Calculated properties

At the r²SCAN level, RbLiCrO4 in P6_3 shows a V_zz(Rb) of -3.47 ×10²¹ V/m², an electric field gradient asymmetry η at the rubidium nucleus of 0.00, a modulus of the rubidium nuclear quadrupole coupling e²Qq/h of 11.2 MHz, a Rb NQR frequency ν_NQR (highest line) of 5.61 MHz, a V_zz(Li) of 0.032 ×10²¹ V/m² and an electric field gradient asymmetry η at the lithium nucleus of 0.00.
At the r²SCAN level, UNi2Ru in P4/mmm shows a V_zz(Ni) of -5.27 ×10²¹ V/m², an electric field gradient asymmetry η at the nickel nucleus of 0.13, a modulus of the nickel nuclear quadrupole coupling e²Qq/h of 20.7 MHz, a Ni NQR frequency ν_NQR (highest line) of 10.4 MHz, a V_zz(Ru) of -13.3 ×10²¹ V/m² and an electric field gradient asymmetry η at the ruthenium nucleus of 0.00.
At the r2SCAN+rVV10 level, BiInTe3 in P21/m shows a V_zz(Bi) of 5.27 ×10²¹ V/m², an electric field gradient asymmetry η at the bismuth nucleus of 0.70, a modulus of the bismuth nuclear quadrupole coupling e²Qq/h of 53.8 MHz, a Bi NQR frequency ν_NQR (highest line) of 8.60 MHz, a V_zz(In) of -9.33 ×10²¹ V/m² and an electric field gradient asymmetry η at the indium nucleus of 0.33.
According to r²SCAN, ScAgAu2Al2 in P-3m1 has a V_zz(Al) of 3.04 ×10²¹ V/m², an electric field gradient asymmetry η at the aluminum nucleus of 0.00, a modulus of the aluminum nuclear quadrupole coupling e²Qq/h of 10.8 MHz and an Al NQR frequency ν_NQR (highest line) of 3.23 MHz.
According to r²SCAN, Nb2FeSi3 in P6_3/mmc has a V_zz(Si) of -3.84 ×10²¹ V/m² and an electric field gradient asymmetry η at the silicon nucleus of 0.11.
According to r²SCAN, Cd(SH)Cl in Pmn2_1 has a V_zz(Cd) of -3.04 ×10²¹ V/m², an electric field gradient asymmetry η at the cadmium nucleus of 0.70, a V_zz(H) of 2.04 ×10²¹ V/m², an electric field gradient asymmetry η at the hydrogen nucleus of 0.02, a modulus of the hydrogen nuclear quadrupole coupling e²Qq/h of 0.141 MHz and a H NQR frequency ν_NQR (highest line) of 0.106 MHz.
At the r²SCAN level, Sc6CoNi5 in Cmmm shows a V_zz(Co) of 0.13 ×10²¹ V/m², an electric field gradient asymmetry η at the cobalt nucleus of 0.68, a modulus of the cobalt nuclear quadrupole coupling e²Qq/h of 1.33 MHz and a Co NQR frequency ν_NQR (highest line) of 0.272 MHz.
According to r²SCAN, Mg3Si9B36C in R3m has a V_zz(Mg) of 0.37 ×10²¹ V/m², an electric field gradient asymmetry η at the magnesium nucleus of 0.57, a modulus of the magnesium nuclear quadrupole coupling e²Qq/h of 1.78 MHz, a Mg NQR frequency ν_NQR (highest line) of 0.504 MHz, a V_zz(C) of -0.86 ×10²¹ V/m² and an electric field gradient asymmetry η at the carbon nucleus of 0.00.